Simulation summary

Sr-Ti-Ir-Ga compound SrTiIrGa (F-43m, no. 216) by r²SCAN (remark: without LO-TO splitting) → ω_max(Γ) 217 cm⁻¹
rubidium dysprosium thulium sulfide (Rb3Dy2TmS6) (C2/m, no. 12) by r2SCAN+rVV10 shifted to the HSE06 gap → RI (λ = 589 nm, ⊥ ab plane) 2.17, index of refraction along b at a wavelength of 589 nm 2.28, a-axis refractive index at 589 nm 2.28